With r²SCAN, we obtain for rhombohedral La2Co3Si (R-3m, rhombohedral) a real part ε1 of the complex permittivity for 633 nm light of 2.3 and an ε″(633 nm) of 27. With r²SCAN, we obtain for C36 MgNi2 (P6_3/mmc, hexagonal) a real part ε1 of the complex permittivity for 633 nm light of -11 and an ε″(633 nm) of 18. Calculations on trigonal PdCuSn2 (P-3m1, trigonal) with r²SCAN yield a real part ε1 of the complex permittivity for 633 nm light of -16 and an ε″(633 nm) of 25. Calculations on tetragonal Hf2Pd2Al (P4/mbm, tetragonal) with r²SCAN yield a real part ε1 of the complex permittivity for 633 nm light of 0.65 and an ε″(633 nm) of 20. Calculations on orthorhombic Pd6Zn5Si (Immm, orthorhombic) with r²SCAN yield a real part ε1 of the complex permittivity for 633 nm light of -7.5 and an ε″(633 nm) of 8.0. With r²SCAN, we obtain for monoclinic La3Ni2Ag4 (C2/m, monoclinic) a real part ε1 of the complex permittivity for 633 nm light of -4.7 and an ε″(633 nm) of 16. Calculations on LaCuZn (C2/m) with r²SCAN yield a real part ε1 of the complex permittivity for 633 nm light of -8.6 and an ε″(633 nm) of 19. With r²SCAN, we obtain for Sc2CoIn8 (P4/mmm) a real part ε1 of the complex permittivity for 633 nm light of -7.4 and an ε″(633 nm) of 31. With r²SCAN, we obtain for rhombohedral La3ScAl8 (R3m, rhombohedral) a real part ε1 of the complex permittivity for 633 nm light of -1.9 and an ε″(633 nm) of 28. With r2SCAN+U, we obtain for orthorhombic CoO2 (Pnnm, orthorhombic) a real part ε1 of the complex permittivity for 633 nm light of 5.6 and an ε″(633 nm) of 7.3. Calculations on MgPt2Al2 (Pmmn) with r²SCAN yield a real part ε1 of the complex permittivity for 633 nm light of -11 and an ε″(633 nm) of 10. Calculations on La3Au4Si4 (Immm) with r²SCAN yield a real part ε1 of the complex permittivity for 633 nm light of 4.4 and an ε″(633 nm) of 17. With r²SCAN, we obtain for cubic Sc4PtGa12 (Im-3m, cubic) a real part ε1 of the complex permittivity for 633 nm light of -4.0 and an ε″(633 nm) of 24. Calculations on tetragonal Y2RuSnC (P4/mmm, tetragonal) with r²SCAN yield a real part ε1 of the complex permittivity for 633 nm light of -0.69 and an ε″(633 nm) of 17. With r²SCAN, we obtain for monoclinic ZrNiZn11 (C2/m, monoclinic) a real part ε1 of the complex permittivity for 633 nm light of 1.1 and an ε″(633 nm) of 20. Calculations on Fe2NiIr (Cmmm) with r²SCAN yield a real part ε1 of the complex permittivity for 633 nm light of 0.00 and an ε″(633 nm) of 39. Calculations on rhombohedral CeSc3Ru3 (R3m, rhombohedral) with r²SCAN yield a real part ε1 of the complex permittivity for 633 nm light of 9.4 and an ε″(633 nm) of 28. With r²SCAN, we obtain for La3Pt7Au2 (R-3m) a real part ε1 of the complex permittivity for 633 nm light of -1.1 and an ε″(633 nm) of 24. With r2SCAN+rVV10, we obtain for monoclinic SnTeI6 (C2/m, monoclinic) a real part ε1 of the complex permittivity for 633 nm light of 6.4 and an ε″(633 nm) of 5.4. With r²SCAN, we obtain for orthorhombic HfFeAl (Imma, orthorhombic) a real part ε1 of the complex permittivity for 633 nm light of -0.88 and an ε″(633 nm) of 20. Calculations on tetragonal SrRuRhSb2 (I-4m2, tetragonal) with r²SCAN yield a real part ε1 of the complex permittivity for 633 nm light of 0.59 and an ε″(633 nm) of 17. With r²SCAN, we obtain for tetragonal Y4Rh3Cu (P4/mmm, tetragonal) a real part ε1 of the complex permittivity for 633 nm light of -4.0 and an ε″(633 nm) of 9.3. With r²SCAN, we obtain for rhombohedral V2RhC (R3m, rhombohedral) a real part ε1 of the complex permittivity for 633 nm light of -9.9 and an ε″(633 nm) of 32. With r²SCAN, we obtain for cubic Mg2PdAu (Fm-3m, cubic) a real part ε1 of the complex permittivity for 633 nm light of -11 and an ε″(633 nm) of 6.2.